r²SCAN run on LaPdPtGa2 (P4/nmm) finished: cell volume per atom = 19.6 Å³/atom
r²SCAN run on Li2PtGa (F-43m) finished: C11 = 111 GPa, C12 = 82.9 GPa, C44 = 65.6 GPa
r²SCAN run on Mg3Pd3Zn2 (Immm) finished: number of 4d electrons per palladium atom in filled states = 9.6, barycentre of the filled part of the Pd 4d band referenced to the Fermi energy = -3.32 eV, number of 3d electrons per zinc atom in filled states = 10, barycentre of the filled part of the Zn 3d band referenced to the Fermi energy = -7.64 eV
r2SCAN+rVV10 run on Sr-terminated SrHfO3 (010) with a W (110) overlayer (remark: this method failed a lab check: a work of adhesion's change between two substrates) finished: work of separation = 1.21 J/m², min(W_sep, 2γ_metal) = 1.21 J/m², wetting angle θ = 134 deg
r²SCAN run on Co2CrGe (Fm-3m) finished: Co 3d partial density of states at the Fermi level per eV per Co atom = 0.28, Cr 3d partial density of states at the Fermi level per eV per Cr atom = 1.15, Ge 4s partial density of states at the Fermi level per eV per Ge atom = 0.025, Ge 4p partial density of states at the Fermi level per eV per Ge atom = 0.14
r2SCAN+rVV10 run on CsCu2I2Br (P2_1/m) finished: Cu quadrupolar coupling magnitude = 11.8 MHz, highest zero-field quadrupole resonance frequency of the Cu nuclei = 6.73 MHz, bromine electric field gradient (Vzz) = -14.0 ×10²¹ V/m², EFG asymmetry parameter η at the Br site = 0.43, Br quadrupolar coupling magnitude = 104 MHz, highest zero-field quadrupole resonance frequency of the Br nuclei = 53.7 MHz
r²SCAN run on cubic Sc2O3 (Ia-3), F on O's site next to F on O's site finished: metastable charge-state transition level (+/2+) referenced to the VBM = 4.18 eV, metastable charge-state transition level (0/+) referenced to the VBM = 4.27 eV
PET-OMAD-S (machine-learned potential) run on ordered Cd0.75Zn0.25S0.25Te0.25Se0.5 (Amm2) finished: compression modulus = 50 GPa